r2SCAN+rVV10 predicts that AgLa5Se8 (I-4) has an electron effective mass in the ab plane of 0.68 m_e and an electron effective mass me* along the c direction of 1.4 m_e.